Crystal; Symmetry; Method; Remark; Result
La2Mn2Ge2C; C2/m; DFT-r2SCAN; -; "unit cell volume 275.0 Å³; number of formula units Z 2; volume per atom 19.64 Å³"
intermetallic LaZnSn; P6_3/mmc; DFT-r2SCAN; -; unit-cell volume (Z = 4) 315.5 Å³
indium gold phosphide InAuP2; P-4m2; PET-MAD-S 1.6 (machine-learned potential); doubtful: it relaxed to a cell whose proportions differ from the given one's by over 8%; conventional cell volume (4 atoms) 91.66 Å³
intermetallic WCo2Pt; Cmcm; DFT-r2SCAN; -; cell volume V (Z = 4) 202.3 Å³
intermetallic ZrTiPt; Imma; PET-OMAD-S (machine-learned potential); -; unit cell volume (12 atoms) 209.1 Å³
Ni2CuSn; Fm-3m; PET-OMat-S (machine-learned potential); -; volume of the unit cell (Z = 4) 212.8 Å³
NaMgBN2; I-4m2; WC; -; volume of the conventional unit cell (Z = 2) 150.9 Å³
hafnium tantalum nitride HfTaN2; R-3m; DFT-r2SCAN; -; unit-cell volume (hexagonal axes, 12 atoms) 132.8 Å³
cobalt iron fluoride CoFeF6; P4_2nm; r2SCAN+U; -; "volume of the unit cell 197.3 Å³; number of formula units Z 2; volume per atom 12.33 Å³"
intermetallic Mn2Pt3Zn; P-3m1; PET-OMat-S (machine-learned potential); not the ground state; "unit cell volume 179.1 Å³; number of atoms in the cell 12"
cubic titanium diphosphate; Pa-3; r2SCAN+U; -; "unit-cell volume (Z = 4) 540.4 Å³; volume per atom 13.51 Å³"
indium gallium cadmium oxide InGaCdO4; R3m; MACE-MPA-0 (machine-learned potential); -; "cell volume (hexagonal axes) 279.4 Å³; number of formula units Z 3"
potassium trifluorostannate(II) (KSnF3); P-1; r2SCAN+rVV10; -; "unit-cell volume 715.6 Å³; number of atoms in the cell 40"
Pb4STeSe2; P2_1/m; GFN1-xTB (tight binding); -; "conventional cell volume 417.6 Å³; number of atoms in the cell 16"
manganese cobalt lead silicide Mn4Co2PbSi; P-4m2; DFT-PBEsol; doubtful; "cell volume 98.34 Å³; number of atoms in the cell 8"
cobalt aluminum germanide Co4Al3Ge; Pmmm; DFT-PBEsol; -; volume of the conventional unit cell (8 atoms) 90.86 Å³
calcium gold oxide Ca2Au2O5; P4_2/m; DFT-PBE; -; "volume of the conventional unit cell (Z = 2) 258.8 Å³; volume per atom 14.38 Å³"
Mg2Pb3S5; R-3m; DFT-r2SCAN; -; "unit cell volume (hexagonal axes, 30 atoms) 688.4 Å³; volume per atom 22.95 Å³"
lanthanum ruthenium telluride La32RuTe23; I-4; r2SCAN+rVV10; -; cell volume V (112 atoms) 3526 Å³
strontium copper zinc oxide Sr2CuZnO4; P4/mmm; DFT-r2SCAN; -; "cell volume V (8 atoms) 126.8 Å³; volume per atom 15.85 Å³"
Si3P4; Fd-3m; WC; -; "volume of the conventional unit cell 960.6 Å³; number of atoms in the cell 56; volume per atom 17.15 Å³"
KNaF2; R-3m; SCAN+rVV10; -; "conventional cell volume (hexagonal axes) 265.5 Å³; number of formula units Z 3"
silver hafnium fluoride Ag3HfF7; Cm; DFT-r2SCAN; -; "unit cell volume 317.6 Å³; number of formula units Z 2"
Nd2RuOsP2O2; P-4m2; DFT-r2SCAN; -; volume of the conventional unit cell (Z = 1) 134.5 Å³